Compound  Space group  System  Functional  Remark  Result
Li2In2SiSe6  Cc  Mg on Li's site, site 4a at 0.21 0.3 0.67, in the growth that favours it most  r2SCAN+rVV10 with HSE06 band edges  further charges may be stable  ΔE<sub>f</sub>(q = +1) with the Fermi energy at the VBM -1.11 eV; ΔE<sub>f</sub>(q = -1) with the Fermi energy at the VBM 3.68 eV
YGaS3  Ama2  Zr on Y's site, in the growth that favours it most  r2SCAN+rVV10 with HSE06 band edges  further charges may be stable  ΔE<sub>f</sub>(q = +1) with the Fermi energy at the VBM -1.34 eV; ΔE<sub>f</sub>(q = 0) with the Fermi energy at the VBM 0.68 eV
AgMg<sub>2</sub>AlTe<sub>4</sub>  I-42m  vacancy on the magnesium sublattice (V<sub>Mg</sub>), under the most favorable growth conditions for the defect  r2SCAN+rVV10 with HSE06 band edges  further charges may be stable  ΔE<sub>f</sub>(q = +4) with the Fermi energy at the VBM 2.75 eV; ΔE<sub>f</sub>(q = +3) with the Fermi energy at the VBM 2.17 eV; ΔE<sub>f</sub>(q = +2) with the Fermi energy at the VBM 2.00 eV; ΔE<sub>f</sub>(q = +1) with the Fermi energy at the VBM 2.06 eV; ΔE<sub>f</sub>(q = -1) with the Fermi energy at the VBM 2.34 eV; ΔE<sub>f</sub>(q = -2) with the Fermi energy at the VBM 3.50 eV
MgZn<sub>2</sub>S<sub>3</sub>  Imm2  substitutional europium impurity at the zinc site (Eu<sub>Zn</sub>), under the most favorable growth conditions for the defect  r2SCAN with HSE06 band edges  -  ΔE<sub>f</sub>(q = +1) with the Fermi energy at the VBM 0.53 eV; ΔE<sub>f</sub>(q = 0) with the Fermi energy at the VBM 1.61 eV; ΔE<sub>f</sub>(q = -1) with the Fermi energy at the VBM 5.87 eV
PbSnTe2  R3m  Sb on Sn's site, in the growth that favours it most  r2SCAN+rVV10 with HSE06 band edges  further charges may be stable  ΔE<sub>f</sub>(q = +1) with the Fermi energy at the VBM 0.17 eV; ΔE<sub>f</sub>(q = -1) with the Fermi energy at the VBM 0.80 eV
Cu<sub>2</sub>CdSnSe<sub>2</sub>S<sub>2</sub>  Fmm2  vacancy on the tin sublattice (V<sub>Sn</sub>), under the most favorable growth conditions for the defect  r2SCAN with HSE06 band edges  -  ΔE<sub>f</sub>(q = +2) with the Fermi energy at the VBM 2.40 eV; ΔE<sub>f</sub>(q = +1) with the Fermi energy at the VBM 2.69 eV; ΔE<sub>f</sub>(q = 0) with the Fermi energy at the VBM 3.34 eV; ΔE<sub>f</sub>(q = -1) with the Fermi energy at the VBM 4.27 eV; ΔE<sub>f</sub>(q = -2) with the Fermi energy at the VBM 4.86 eV; ΔE<sub>f</sub>(q = -4) with the Fermi energy at the VBM 7.16 eV
InAlP<sub>2</sub>  I-42d  phosphorus self-interstitial (P<sub>i</sub>), under the most favorable growth conditions for the defect  r2SCAN with HSE06 band edges  further charges may be stable  ΔE<sub>f</sub>(q = +3) with the Fermi energy at the VBM 1.85 eV; ΔE<sub>f</sub>(q = +2) with the Fermi energy at the VBM 1.97 eV; ΔE<sub>f</sub>(q = +1) with the Fermi energy at the VBM 2.09 eV; ΔE<sub>f</sub>(q = 0) with the Fermi energy at the VBM 3.22 eV; ΔE<sub>f</sub>(q = -1) with the Fermi energy at the VBM 4.68 eV
clinopyroxene CaMgGe<sub>2</sub>O<sub>6</sub>  -  substitutional europium impurity at the calcium site (Eu<sub>Ca</sub>), under the most favorable growth conditions for the defect  r2SCAN with HSE06 band edges  -  ΔE<sub>f</sub>(q = +1) with the Fermi energy at the VBM -3.15 eV; ΔE<sub>f</sub>(q = 0) with the Fermi energy at the VBM 0.09 eV; ΔE<sub>f</sub>(q = -1) with the Fermi energy at the VBM 5.53 eV